| Formula | Symmetry | Theory | Result |
|---|---|---|---|
| LaNi2Ga2 | No. 139 | HSE06 hybrid DFT | cell volume V (10 atoms) 177.2 Å³; volume per atom 17.72 Å³ |
| Hg16Cd16O31Se | Cm | r²SCANh | volume of the unit cell 2099 Å³; number of atoms in the cell 128 |
| Sc2Co | No. 140 | SCAN+rVV10 | cell volume V 218.6 Å³; number of atoms in the cell 12; volume per atom 18.22 Å³ |
| LiIr | No. 221 | r2SCAN meta-GGA | volume of the conventional unit cell 23.64 Å³; number of formula units Z 1; volume per atom 11.82 Å³ |
| silver orthomolybdate | No. 58 | r²SCAN+rVV10 | unit cell volume 728.0 Å³; number of atoms in the cell 56; volume per atom 13.00 Å³ |
| AgPdF4 | No. 14 | r2SCAN meta-GGA | volume of the conventional unit cell (12 atoms) 160.7 Å³; volume per atom 13.39 Å³ |
| Ga4Se3S | No. 156 | MACE-MPA-0+D3(BJ) (machine-learned potential) | unit cell volume 193.6 Å³; number of formula units Z 1 |
| AgCrTe2 | No. 166 | CHGNet 0.3.0 (machine-learned potential) | unit cell volume (hexagonal axes, 12 atoms) 343.0 Å³; volume per atom 28.58 Å³ |
| Sc3Zr | No. 221 | DFT (PBEsol) | volume of the conventional unit cell (4 atoms) 91.43 Å³ |
| Pb2HgSnTe2Se2 | No. 10 | DFT (PBEsol) | conventional cell volume 230.8 Å³; number of formula units Z 1 |
| Lu2IrAl3 | No. 194 | r2SCAN meta-GGA | unit cell volume 217.6 Å³; number of atoms in the cell 12 |
| NaSbSe2 | No. 166 | DFT (PBE) | volume of the conventional unit cell (hexagonal axes, 12 atoms) 317.1 Å³ |
| TiMn2Ga | No. 225 | MACE-MPA-0 (machine-learned potential) | unit cell volume (16 atoms) 217.9 Å³ |
| HAlO2 | Pmn21 | PET-MAD-S 1.6 (machine-learned potential) | unit cell volume 56.53 Å³; number of atoms in the cell 8 |
| CaMg2Au3 | No. 123 | DFT (PBEsol) | unit cell volume (6 atoms) 114.7 Å³ |
| Pb3C2Ge | Cm | PET-OMat-S (machine-learned potential) | unit-cell volume (24 atoms) 559.6 Å³ |
| La5GeSe4 | No. 87 | r2SCAN meta-GGA | cell volume 581.4 Å³; number of atoms in the cell 20 |
| In5GaAs6 | No. 8 | MACE-MPA-0 (machine-learned potential) | cell volume (Z = 2) 690.3 Å³; volume per atom 28.76 Å³ |
| MgMn2Ni2Ge2 | No. 115 | r2SCAN meta-GGA | unit cell volume (7 atoms) 99.89 Å³ |
| Mg2GeO4 | Pnma | HSE06 hybrid DFT | cell volume 305.5 Å³; number of atoms in the cell 28 |
| TiVMn2 | No. 123 | r2SCAN meta-GGA | volume of the unit cell 53.12 Å³; number of formula units Z 1; volume per atom 13.28 Å³ |
| LaV3O9 | No. 20 | r2SCAN meta-GGA | volume of the conventional unit cell 840.3 Å³; number of formula units Z 4; volume per atom 16.16 Å³ |
| alpha-tungsten hemicarbide | No. 164 | PET-OMAD-S (machine-learned potential) | unit-cell volume (Z = 1) 37.07 Å³ |
| KNdPdO3 | No. 12 | r2SCAN meta-GGA | unit cell volume (24 atoms) 374.6 Å³ |